Calculated properties

Eu4PdPt3 in Pmm2
functional: r2SCAN
volume of the unit cell (8 atoms): 194.9 Å³

C2H2N6O4 in P21/c
functional: HSE06+D3(BJ)
volume of the unit cell (56 atoms): 634.3 Å³

PbSrTiSnO6 in P4/mmm
functional: PBE
volume of the unit cell (20 atoms): 267.2 Å³
volume per atom: 13.36 Å³

WBi3 in P3m1
functional: r²SCAN+rVV10
volume of the unit cell: 2447 Å³
number of formula units Z: 20

CsOH (cesium hydroxide) in Cmc21
functional: vdW-DF3-opt2
volume of the unit cell (12 atoms): 214.7 Å³
volume per atom: 17.89 Å³

C4H10Cl4O2W in Cc
functional: r²SCAN+rVV10
volume of the unit cell: 1037 Å³
number of formula units Z: 4
volume per atom: 12.34 Å³

In3Al2P4Sb in R3m
functional: r2SCAN
volume of the unit cell (hexagonal axes): 756.4 Å³
number of formula units Z: 3
volume per atom: 25.21 Å³

Cd2SnSSe2 in P-3m1
functional: mBEEF
volume of the unit cell: 142.4 Å³
number of formula units Z: 1